Formula, Space group, Functional, Minimal coincident interface area with diamond(001) within 2% mismatch [Å²], in-plane strain ε at the optimal simple epitaxial match with diamond(001) [%]
Fe3P, I-4, r²SCAN, 82, 18.7